compound & space group & method & remark & result \\
\hline
cubic ordered Li$_{2}$Se$_{0.75}$S$_{0.25}$ & Pm-3m & PET-OMAD-S (machine-learned potential) & - & bulk modulus 34 GPa \\
monoclinic barium silver fluoride Ba$_{2}$AgF$_{7}$ & C2/m & r2SCAN & - & calculated least direct gap 1.26 eV \\
cubic PdGeSe & F-43m & r²SCAN+rVV10 & - & density 7.39 g/cm³; cohesive energy 3.93 eV/atom; states at Fermi level 0.165 per eV per atom \\
L12 ScAl3 & Pm-3m & PBE+D2 & without LO-TO splitting & highest zone-center phonon 315 cm⁻¹ \\